Simulation summary

When tetragonal CsRbCa2As2 (#99) is calculated with r²SCAN+rVV10 shifted to the HSE06 gap, the theoretical onset above band gap is 0.43 eV, the onset of direct absorption at 10 per μm is 2.78 eV, the direct absorption at 589 nm is 0.00 per μm and the efficiency of an ideal solar cell 0.5 μm thick by direct absorption is 10.5 %.

When rhombohedral TlInAt2 (#166) is calculated with r²SCAN shifted to the HSE06 gap with spin–orbit coupling, the theoretical onset above band gap is 0.04 eV, the onset of direct absorption at 10 per μm is 1.87 eV, the direct absorption at 589 nm is 23 per μm and the efficiency of an ideal solar cell 0.5 μm thick by direct absorption is 30.6 %.

When tetragonal BaCa4Cu2N4 (#130) is calculated with r²SCAN shifted to the HSE06 gap, the theoretical onset above band gap is 0.36 eV, the onset of direct absorption at 10 per μm is 2.42 eV, the direct absorption at 589 nm is 3.8 per μm and the efficiency of an ideal solar cell 0.5 μm thick by direct absorption is 23.4 %.

We ran r²SCAN+rVV10 shifted to the HSE06 gap on rhombohedral SrLaAsS (#160) and found that its theoretical onset above band gap is 0.33 eV, its onset of direct absorption at 10 per μm is 1.95 eV, its direct absorption at 589 nm is 14 per μm and its efficiency of an ideal solar cell 0.5 μm thick by direct absorption is 22.5 %.

We ran r²SCAN+rVV10 shifted to the HSE06 gap on orthorhombic YAuSnSeS2 (#63) and found that its theoretical onset above band gap is 0.87 eV, its onset of direct absorption at 10 per μm is 2.10 eV, its direct absorption at 589 nm is 11 per μm and its efficiency of an ideal solar cell 0.5 μm thick by direct absorption is 13.1 %.

We ran r²SCAN+rVV10 shifted to the HSE06 gap on rhombohedral K4NdDy3Te8 (#166) (remark: 4f levels left out) and found that its theoretical onset above band gap is 0.87 eV, its onset of direct absorption at 10 per μm is 2.86 eV, its direct absorption at 589 nm is 0.079 per μm and its efficiency of an ideal solar cell 0.5 μm thick by direct absorption is 7.7 %.

When orthorhombic SrYCuSe2S (#63) is calculated with r²SCAN shifted to the HSE06 gap, the theoretical onset above band gap is 0.75 eV, the onset of direct absorption at 10 per μm is 3.65 eV, the direct absorption at 589 nm is 0.00 per μm and the efficiency of an ideal solar cell 0.5 μm thick by direct absorption is 7.0 %.

We ran r²SCAN+U shifted to the HSE06 gap on Li2Mn3RhO8 (C2/m) and found that its theoretical onset above band gap is 0.76 eV, its onset of direct absorption at 10 per μm is 3.21 eV, its direct absorption at 589 nm is 0.00 per μm and its efficiency of an ideal solar cell 0.5 μm thick by direct absorption is 8.7 %.

When orthorhombic Al5P3S3 (#25) is calculated with r²SCAN shifted to the HSE06 gap, the theoretical onset above band gap is 1.46 eV, the onset of direct absorption at 10 per μm is 4.41 eV, the direct absorption at 589 nm is 0.00 per μm and the efficiency of an ideal solar cell 0.5 μm thick by direct absorption is 0.4 %.

When monoclinic K2BaUSe4 (#10) is calculated with r²SCAN+rVV10 shifted to the HSE06 gap, the theoretical onset above band gap is 0.36 eV, the onset of direct absorption at 10 per μm is 3.40 eV, the direct absorption at 589 nm is 0.00 per μm and the efficiency of an ideal solar cell 0.5 μm thick by direct absorption is 7.4 %.

We ran r²SCAN+rVV10 shifted to the HSE06 gap on tetragonal LaPoCl (#129) and found that its theoretical onset above band gap is 0.43 eV, its onset of direct absorption at 10 per μm is 2.38 eV, its direct absorption at 589 nm is 4.7 per μm and its efficiency of an ideal solar cell 0.5 μm thick by direct absorption is 20.7 %.

When ZnGaF6 (R-3) is calculated with r²SCAN shifted to the HSE06 gap, the theoretical onset above band gap is 0.18 eV, the onset of direct absorption at 10 per μm is 1.37 eV and the efficiency of an ideal solar cell 0.5 μm thick by direct absorption is 26.7 %.

When triclinic Sn2Te3 (#2) is calculated with r²SCAN+rVV10 shifted to the HSE06 gap, the theoretical onset above band gap is 0.43 eV, the onset of direct absorption at 10 per μm is 1.55 eV, the direct absorption at 589 nm is 31 per μm and the efficiency of an ideal solar cell 0.5 μm thick by direct absorption is 6.1 %.

We ran r²SCAN+U shifted to the HSE06 gap on tetragonal GaCrMoO6 (#102) and found that its theoretical onset above band gap is 0.04 eV, its onset of direct absorption at 10 per μm is 2.90 eV, its direct absorption at 589 nm is 0.00 per μm and its efficiency of an ideal solar cell 0.5 μm thick by direct absorption is 15.9 %.

We ran r²SCAN+rVV10 shifted to the HSE06 gap on rhombohedral SrAgSeBr (#166) and found that its theoretical onset above band gap is 0.02 eV, its onset of direct absorption at 10 per μm is 3.67 eV, its direct absorption at 589 nm is 0.00 per μm and its efficiency of an ideal solar cell 0.5 μm thick by direct absorption is 12.1 %.

When triclinic TeBr2 (#1) is calculated with r²SCAN+rVV10 shifted to the HSE06 gap, the theoretical onset above band gap is 0.00 eV, the onset of direct absorption at 10 per μm is 2.07 eV and the efficiency of an ideal solar cell 0.5 μm thick by direct absorption is 24.4 %.

We ran r²SCAN shifted to the HSE06 gap on LiSbS2 (C2/c) and found that its theoretical onset above band gap is 0.39 eV, its onset of direct absorption at 10 per μm is 2.04 eV, its direct absorption at 589 nm is 13 per μm and its efficiency of an ideal solar cell 0.5 μm thick by direct absorption is 21.2 %.

We ran r²SCAN+U shifted to the HSE06 gap on AgCoF4 (C2/m) and found that its theoretical onset above band gap is 0.01 eV, its onset of direct absorption at 10 per μm is 2.27 eV, its direct absorption at 589 nm is 0.00 per μm and its efficiency of an ideal solar cell 0.5 μm thick by direct absorption is 18.4 %.

We ran r²SCAN shifted to the HSE06 gap on tetragonal SrCdTc2O8 (#82) and found that its theoretical onset above band gap is 0.25 eV, its onset of direct absorption at 10 per μm is 1.65 eV, its direct absorption at 589 nm is 10 per μm and its efficiency of an ideal solar cell 0.5 μm thick by direct absorption is 23.3 %.

When monoclinic Ag3SbBr2Cl6 (#12) is calculated with r²SCAN+rVV10 shifted to the HSE06 gap, the theoretical onset above band gap is 0.06 eV, the onset of direct absorption at 10 per μm is 1.28 eV, the direct absorption at 589 nm is 1.3 per μm and the efficiency of an ideal solar cell 0.5 μm thick by direct absorption is 30.3 %.

We ran r²SCAN shifted to the HSE06 gap on orthorhombic ordered Ge0.5Si0.5 (#51) and found that its theoretical onset above band gap is 1.16 eV, its onset of direct absorption at 10 per μm is 2.71 eV, its direct absorption at 589 nm is 1.3 per μm and its efficiency of an ideal solar cell 0.5 μm thick by direct absorption is 13.1 %.

We ran r²SCAN shifted to the HSE06 gap on Rb2Cd3O4 (C2/c) and found that its theoretical onset above band gap is 0.03 eV, its onset of direct absorption at 10 per μm is 2.96 eV, its direct absorption at 589 nm is 1.3 per μm and its efficiency of an ideal solar cell 0.5 μm thick by direct absorption is 20.4 %.

When hexagonal BiSF (#194) is calculated with r²SCAN shifted to the HSE06 gap, the theoretical onset above band gap is 0.95 eV, the onset of direct absorption at 10 per μm is 3.03 eV, the direct absorption at 589 nm is 0.00 per μm and the efficiency of an ideal solar cell 0.5 μm thick by direct absorption is 4.9 %.

We ran r²SCAN shifted to the HSE06 gap with spin–orbit coupling on orthorhombic Tl2SnI4 (#65) and found that its theoretical onset above band gap is 0.42 eV, its onset of direct absorption at 10 per μm is 3.02 eV, its direct absorption at 589 nm is 0.00 per μm and its efficiency of an ideal solar cell 0.5 μm thick by direct absorption is 11.5 %.